Calculated properties

When germanium on the silicon site in amorphous Si3N4 (⟨…⟩ over sites) is calculated with hybrid DFT (HSE06) (remark: this method missed its lab check in oxides; a learned potential made the glass; only 3 of 6 sites gave a value), the vertical CTL (+1 → 0) vs. VBM is 1.18 eV and the energy separation from the vertical +1 → 0 level up to the conduction band edge is 2.98 eV.
We ran hybrid DFT (HSE06) on Hf on Si's site in amorphous Si4O5N2 (mean over sites) (remark: this method missed its lab check in oxides; a learned potential made the glass; HSE06 spreads holes too much in silica; only 1 of 6 sites gave a value) and found that its vertical CTL (+1 → 0) vs. VBM is 1.04 eV and its energy separation from the vertical +1 → 0 level up to the conduction band edge is 4.29 eV.